[PBE] tetragonal Cs2Hg2MnS4 [I-4]: volume of the conventional unit cell = 676.4 Å³, number of formula units Z = 2
[SCAN+rVV10] tetragonal SrMgHgN2 [I4mm]: volume of the conventional unit cell = 171.9 Å³, number of formula units Z = 2
[PET-OMat-S (machine-learned potential)] tetragonal SrHfBi2Sb4 [P4/mmm]: volume of the conventional unit cell (Z = 1) = 227.8 Å³
[PBEsol] hexagonal VTaCB [P-6m2]: volume of the conventional unit cell = 49.33 Å³, number of atoms in the cell = 4
[rVV10] orthorhombic Ge2SSe [Pmc2_1]: volume of the conventional unit cell (8 atoms) = 188.8 Å³
[LDA] Pb2GeSeTe2 [Imm2]: volume of the conventional unit cell (12 atoms) = 340.6 Å³
[PBEsol] tetragonal LaRu2As2 [I4/mmm]: volume of the conventional unit cell = 182.8 Å³, number of formula units Z = 2, volume per atom = 18.28 Å³
[PBEsol] rhombohedral MgZnTe2 [R-3m]: volume of the conventional unit cell (hexagonal axes) = 292.0 Å³, number of formula units Z = 3
[PET-MAD-S 1.6 (machine-learned potential)] tetragonal Ag2ZnHfTe4 [I-42m]: volume of the conventional unit cell (Z = 2) = 511.6 Å³, volume per atom = 31.97 Å³
[PBE+U] orthorhombic K2MnAlF7 [Imma]: volume of the conventional unit cell = 653.8 Å³, number of atoms in the cell = 44, volume per atom = 14.86 Å³
[rev-vdW-DF2] alpha-MoCl3: volume of the conventional unit cell = 353.5 Å³, number of formula units Z = 4
[r2SCAN] orthorhombic Sc5TiIn2 [Amm2]: volume of the conventional unit cell = 357.6 Å³, number of atoms in the cell = 16
[Stillinger-Weber (force field)] Zn8Se7Te [R3m]: volume of the conventional unit cell (hexagonal axes) = 1132 Å³, number of formula units Z = 3
[HSE06] pyrite-type MnTe2: volume of the conventional unit cell = 341.0 Å³, number of formula units Z = 4
[r2SCAN] Ba2CuTcO6 [I4/mmm]: volume of the conventional unit cell (20 atoms) = 265.0 Å³
[r2SCAN] alpha-NbO2: volume of the conventional unit cell = 1129 Å³, number of formula units Z = 32
[rev-vdW-DF2] tetragonal AsOCl [P4/nmm]: volume of the conventional unit cell (6 atoms) = 94.91 Å³
[PBEsol] hexagonal Ca2Hg2SiGe [P-6m2]: volume of the conventional unit cell = 138.4 Å³, number of formula units Z = 1, volume per atom = 23.06 Å³
[r²SCAN+SOC] orthorhombic LaPdGa2Si [Imm2]: volume of the conventional unit cell = 189.8 Å³, number of formula units Z = 2
[r2SCAN] cubic Ca [Im-3m]: volume of the conventional unit cell (2 atoms) = 86.68 Å³
[PBE+D3(BJ)] InB7P8 [Pmm2]: volume of the conventional unit cell = 263.0 Å³, number of atoms in the cell = 16
[HSE06] BaCrSO [P21/m]: volume of the conventional unit cell (8 atoms) = 161.1 Å³, volume per atom = 20.14 Å³
[r²SCAN+D3(BJ)-ATM+SOC] MgCdRh8Zn4Ge2 [I4/mmm]: volume of the conventional unit cell = 440.5 Å³, number of atoms in the cell = 32, volume per atom = 13.77 Å³
[r²SCAN+U] rhombohedral NaSrFeIrO6 [R3]: volume of the conventional unit cell (hexagonal axes) = 390.0 Å³, number of formula units Z = 3
[r²SCANh] Al5PAs2Sb2 [Imm2]: volume of the conventional unit cell (20 atoms) = 493.2 Å³
[HSE06] wolframite-type NiMoO4 [P2/c]: volume of the conventional unit cell = 127.2 Å³, number of formula units Z = 2, volume per atom = 10.60 Å³
[SevenNet-0 (machine-learned potential)] tetragonal TiNiZn2 [P4/mmm] (remark: doubtful: it relaxed to a cell whose proportions differ from the given one's by over 8%): volume of the conventional unit cell = 54.73 Å³, number of formula units Z = 1
[r2SCAN] Rh2Ir [I4/mmm]: volume of the conventional unit cell (Z = 2) = 83.28 Å³, volume per atom = 13.88 Å³
[r²SCAN+rVV10] cubic La2S3 [Ia-3]: volume of the conventional unit cell = 2404 Å³, number of formula units Z = 16
[PBEsol] orthorhombic Cd5SnSe4Te2 [Pmm2]: volume of the conventional unit cell (Z = 1) = 300.0 Å³, volume per atom = 25.00 Å³
[r2SCAN] rhombohedral SnGe2C [R3m]: volume of the conventional unit cell (hexagonal axes) = 232.3 Å³, number of formula units Z = 3
[r²SCAN+D4] rhombohedral Hf2C [R-3m]: volume of the conventional unit cell (hexagonal axes, Z = 3) = 146.3 Å³